{"compound": "Li4PdPt", "space_group": "#191", "method": "optB86b-vdW", "net spin moment [μB per atom]": 0.00}